Compound  Space group  Method  Relative total energy of the zincblende (ZB) structure [meV/atom]
AgAt  Fm3̄m  r2SCAN+rVV10  27